Simulation summary

crystal  symmetry  method  conventional cell volume [Å³]  number of formula units Z
MgLu2B6  P6_3/mmc, No. 194  r²SCAN  192.3  2